[LDA] Y2Ni4Ge2SbAs [Amm2]: cell volume V = 317.8 Å³, number of formula units Z = 2
[PBEsol] 3C-silicon carbide: cell volume V (Z = 4) = 82.66 Å³